Tl2CsI3 (space group P-3m1, no. 164) | rSCAN | unit cell volume 290.8 Å³ | number of formula units Z 1
Co2EuP2 (space group I4/mmm, no. 139) | DFT-HSE06 | conventional cell volume 151.1 Å³ | number of atoms in the cell 10 | volume per atom 15.11 Å³
K2Cs2OAt2 (space group I4/mmm, no. 139) | HSE12s+SOC | volume of the conventional unit cell 600.1 Å³ | number of formula units Z 2
BiZnAg (space group Cmcm, no. 63) | r²SCAN+rVV10 | unit cell volume 266.9 Å³ | number of atoms in the cell 12